DFT results

Q: What does B3LYP give for BeHgCd2S4 in R3m?
A: The unit cell volume (hexagonal axes) is 569.8 Å³ and the number of atoms in the cell is 24.

Q: What does r²SCAN give for Sc2TaVC4 in P63/mmc?
A: The unit cell volume (Z = 2) is 178.7 Å³.

Q: What does r²SCAN+rVV10 give for Hg2Ge2O7 in Fd-3m?
A: The unit cell volume is 982.1 Å³ and the number of atoms in the cell is 88.

Task: estimate the r²SCAN+rVV10 result for SnSTe in P-3m1.
Answer: unit cell volume (Z = 2) 165.5 Å³

Task: estimate the PBE+U result for NaMn2InSe4 in I-42m.
Answer: unit cell volume (Z = 2) 465.8 Å³

Task: estimate the HISS result for LiGa3As2Te2 in P-4m2.
Answer: unit cell volume 204.7 Å³, number of formula units Z 1 and volume per atom 25.59 Å³

Task: estimate the rev-vdW-DF2 result for BiCoO2S in Pmm2 (remark: not the ground state).
Answer: unit cell volume 74.39 Å³ and number of formula units Z 1

Task: estimate the r²SCAN result for BaMoAgP3 in P-1.
Answer: unit cell volume (Z = 4) 498.2 Å³

Task: estimate the r²SCAN+rVV10 result for Bi2CuO4 in I422.
Answer: unit cell volume (28 atoms) 423.9 Å³ and volume per atom 15.14 Å³

Q: What does PET-OMat-S (machine-learned potential) give for Rb8SnGeS8 in F-43m?
A: The unit cell volume is 2506 Å³ and the number of atoms in the cell is 72.

Q: What does r²SCAN give for MgHg7S6Se2 in P3m1?
A: The unit cell volume (16 atoms) is 424.5 Å³.

Task: estimate the GGA-PBEsol result for ThPd2Ge2 in I4/mmm.
Answer: unit cell volume 184.9 Å³, number of formula units Z 2 and volume per atom 18.49 Å³